Computed values

compound & symmetry & functional & result \\
\hline
trigonal CdMgS$_2$ & P3m1 & SevenNet-l3i5 (machine-learned potential) & conventional cell volume 98.61 Å³; number of atoms in the cell 4; volume per atom 24.65 Å³ \\
Mo3MnSe8 & R-3m & r2SCAN+rVV10 & unit cell volume (hexagonal axes) 761.3 Å³; number of formula units Z 3 \\
rhombohedral Ba$_6$MoW$_3$O$_{18}$ & R3 & DFT-PBEsol & unit-cell volume (hexagonal axes) 1215 Å³; number of formula units Z 3 \\
Hf5Si3 & P63/mcm & SevenNet-l3i5 (machine-learned potential) & volume of the unit cell 297.0 Å³; number of formula units Z 2; volume per atom 18.56 Å³ \\
rock-salt YSb & Fm-3m & r2SCAN+D4 & volume of the conventional unit cell 237.0 Å³; number of atoms in the cell 8 \\
MgCdHg3S5 & R3m & PET-OMat-S (machine-learned potential) & unit cell volume (hexagonal axes) 779.8 Å³; number of formula units Z 3 \\
triclinic Cu$_2$SiO$_3$(SeO$_3$) & P$\bar{1}$ & r2SCAN+rVV10 & unit cell volume (Z = 4) 511.2 Å³ \\
orthorhombic La$_{12}$InGa$_5$ & Immm & DFT-r2SCAN & unit cell volume (Z = 2) 1166 Å³ \\
orthorhombic Si$_2$CGe & Pmn2$_1$ & DFT-PBEsol & unit cell volume (Z = 2) 124.0 Å³ \\
monoclinic NaLi$_2$Rh$_3$O$_6$ & C2/m & DFT-PBEsol & unit-cell volume 236.2 Å³; number of formula units Z 2 \\
tetragonal Al$_3$PAs$_2$ & I$\bar{4}$m2 & MN15 & volume of the conventional unit cell 260.5 Å³; number of atoms in the cell 12; volume per atom 21.71 Å³ \\
monoclinic MnSeO$_3$ (manganese(II) selenite) & P2$_1$/c & r2SCAN+U & unit cell volume 600.0 Å³; number of formula units Z 8; volume per atom 15.00 Å³ \\